Compound	Functional	net spin moment [μB per atom]
V$_2$SnC MAX phase	r²SCAN	0.00